DFT results

Within r2SCAN, a dilute Rh solute in Ni3Sn4 (C2/m) (remark: it replaces Ni; with a chemical potential of -0.42 eV for the replaced atom) is found to have an enthalpy of dissolution of the solute from its elemental form of -1.00 eV. Within r2SCAN, a dilute Ge impurity in Co1 Ru3 (P-6m2, #187) (remark: it replaces Co; with a chemical potential of 0.0 eV for the replaced atom) is found to have an enthalpy of dissolution of the solute from its elemental form of -0.54 eV. A dilute Al solute in NiBi (Cmcm) was studied in r2SCAN (remark: it replaces Bi; with a chemical potential of 0.0 eV for the replaced atom), where its enthalpy of dissolution of the solute from its elemental form equals -0.41 eV. A dilute V impurity in Ir1 O8 Ru3 (Immm, #71) was studied in r2SCAN (remark: it replaces Ru; with a chemical potential of -1.38 eV for the replaced atom), where its enthalpy of dissolution of the solute from its elemental form equals -5.41 eV.